Simulation summary

Formula; Space group; System; Functional; Remark; Result
2H-tungsten diselenide; -; Ru_W defect; DD-RSH-CAM; -; photoluminescence linewidth at 300 K for recombination of a conduction-band electron with the defect in charge state +1 0.21 eV
BaCuSi2P3; P21/m, #11; O_P defect, Wyckoff 4f, x = 0.38, y = 0.55, z = 0.25; r2SCAN with HSE06 band edges; -; photoluminescence linewidth at 300 K for recombination of a conduction-band electron with the defect in charge state 0 0.26 eV
CuAu-ordered Ga2AsP; P-4m2; Ga vacancy; r2SCAN with HSE06 band edges; -; emission bandwidth at 300 K for hole capture by a center of charge -3 0.23 eV
yttrium thiophosphate; I41/acd, #142; V_Y defect, 8a (0, 0.25, 0.38); r2SCAN with HSE06 band edges; further charges may be stable; photoluminescence linewidth at 300 K for recombination of a conduction-band electron with the defect in charge state -2 0.39 eV
cubic zirconium oxysulfide; -; S_O defect; r2SCAN with HSE06 band edges; further charges may be stable; photoluminescence linewidth at 300 K for recombination of a conduction-band electron with the defect in charge state +1 0.36 eV
ordered Mg0.5Zn0.5S; P-4m2, #115; V_Zn defect; r2SCAN with HSE06 band edges; further charges may be stable; photoluminescence linewidth at 300 K for recombination of a conduction-band electron with the defect in charge state -1 0.42 eV
Mg2Ti3O8; P63mc, #186; F_O defect, Wyckoff site 6c, atomic coordinates 0.16, 0.84, 0.27; r2SCAN with HSE06 band edges; further charges may be stable; emission bandwidth at 300 K for hole capture by a center of charge 0 0.59 eV
CaAl2Te4; P4/nbm, #125; Al_Ca defect; r2SCAN+rVV10 with HSE06 band edges; -; emission bandwidth at 300 K for hole capture by a center of charge -1 0.36 eV
Rb2GeS3; C2/m, #12; N_S defect, 4g site at (0, 0.26, 0); r2SCAN+rVV10 with HSE06 band edges; -; photoluminescence linewidth at 300 K for recombination of a conduction-band electron with the defect in charge state 0 0.52 eV
thorium nitride iodide; P4/nmm, #129; N_i defect; r2SCAN+rVV10 with HSE06 band edges; -; photoluminescence linewidth at 300 K for recombination of a conduction-band electron with the defect in charge state 0 0.55 eV
LaV3O9; P21/m; Si on V's site, site 2e at 0.74 0.25 0.35; r2SCAN with HSE06 band edges; -; photoluminescence linewidth at 300 K for recombination of a conduction-band electron with the defect in charge state 0 0.72 eV
ordered In0.25Al0.75N; Cm, #8; V_Al defect, 2a (0.75, 0, 0.09); r2SCAN with HSE06 band edges; further charges may be stable; photoluminescence linewidth at 300 K for recombination of a conduction-band electron with the defect in charge state 0 0.46 eV
Sr2BN2F; Pnma, #62; O_F defect; r2SCAN with HSE06 band edges; further charges may be stable; photoluminescence linewidth at 300 K for recombination of a conduction-band electron with the defect in charge state 0 0.48 eV
wurtzite AlN; P63mc; Ru on Al's site; r2SCAN with HSE06 band edges; -; emission bandwidth at 300 K for hole capture by a center of charge 0 0.59 eV
La3GaO6; Cmc21, #36; Ga_i defect; r2SCAN with HSE06 band edges; further charges may be stable; emission bandwidth at 300 K for hole capture by a center of charge +1 0.67 eV
ordered Hf0.5Ti0.5O2; P2/c, #13; Al_Ti defect; r2SCAN with HSE06 band edges; -; photoluminescence linewidth at 300 K for recombination of a conduction-band electron with the defect in charge state 0 0.64 eV
Ge3N4; P31c; Ga on Ge's site, site 6c at 0.09 0.83 0.3; r2SCAN with HSE06 band edges; further charges may be stable; photoluminescence linewidth at 300 K for recombination of a conduction-band electron with the defect in charge state 0 0.54 eV
Na3DyCl6; P21/c; O on Cl's site, site 4e at 0.25 0.69 0.42; r2SCAN+rVV10 with HSE06 band edges; -; photoluminescence linewidth at 300 K for recombination of a conduction-band electron with the defect in charge state 0 0.79 eV
AgBi3O2(PO4)2; P1, #1; Sr_Ag defect; r2SCAN with HSE06 band edges; -; emission bandwidth at 300 K for hole capture by a center of charge 0 0.66 eV
stibnite Sb2S3; Pnma; Sn on Sb's site, site 4c at 0.35 0.25 0.96; r2SCAN+rVV10 with HSE06 band edges; further charges may be stable; photoluminescence linewidth at 300 K for recombination of a conduction-band electron with the defect in charge state 0 0.38 eV
zirconium molybdate; C2/m, #12; O_i defect; r2SCAN+rVV10 with HSE06 band edges; -; photoluminescence linewidth at 300 K for recombination of a conduction-band electron with the defect in charge state +1 0.80 eV
tetragonal barium molybdate; -; Nb_Mo defect; r2SCAN with HSE06 band edges; -; photoluminescence linewidth at 300 K for recombination of a conduction-band electron with the defect in charge state 0 0.63 eV
La3NbO4Se2F2; Pnma, #62; V_F defect, Wyckoff site 4c, atomic coordinates 0.06, 0.25, 0.83; r2SCAN with HSE06 band edges; "further charges may be stable; By its imaginary polar vibration the perfect crystal would distort at 0 K, and these numbers are for the undistorted form"; emission bandwidth at 300 K for hole capture by a center of charge 0 0.53 eV
K4Er3ScO8; R-3m, #166; V_Er defect; r2SCAN with HSE06 band edges; -; photoluminescence linewidth at 300 K for recombination of a conduction-band electron with the defect in charge state -2 0.63 eV
Cd3BeTe4; P-43m, #215; Cd_i defect; r2SCAN+rVV10 with HSE06 band edges; -; photoluminescence linewidth at 300 K for recombination of a conduction-band electron with the defect in charge state +1 0.33 eV
indium(III) fluoride; R-3c, #167; Al_In defect; r2SCAN with HSE06 band edges; -; photoluminescence linewidth at 300 K for recombination of a conduction-band electron with the defect in charge state +1 0.88 eV
LaCOB; Cm, #8; V_Ca defect, at (0.13, 0.32, 0.34) on the 4b Wyckoff position; r2SCAN with HSE06 band edges; further charges may be stable; photoluminescence linewidth at 300 K for recombination of a conduction-band electron with the defect in charge state -1 0.77 eV
ordered AlSb0.5As0.5; I-42d, #122; V_Sb defect; r2SCAN+rVV10 with HSE06 band edges; further charges may be stable; photoluminescence linewidth at 300 K for recombination of a conduction-band electron with the defect in charge state 0 0.38 eV
Lu3ScO6; R-3, #148; Zr_Sc defect, at (0, 0, 0.5) on the 3b Wyckoff position; r2SCAN with HSE06 band edges; further charges may be stable; emission bandwidth at 300 K for hole capture by a center of charge 0 0.72 eV
cristobalite-type boron arsenate; -; Be_B defect; r2SCAN with HSE06 band edges; further charges may be stable; photoluminescence linewidth at 300 K for recombination of a conduction-band electron with the defect in charge state 0 0.81 eV
chalcopyrite silver thiogallate; I-42d, #122; Co_Ga defect; DFT-HSE06; -; photoluminescence linewidth at 300 K for recombination of a conduction-band electron with the defect in charge state 0 0.28 eV
BaGa2As2; P21/c, #14; V_As defect, Wyckoff position 4e at (0.29, 0.11, 0.97); r2SCAN+rVV10 with HSE06 band edges; -; emission bandwidth at 300 K for hole capture by a center of charge -3 0.30 eV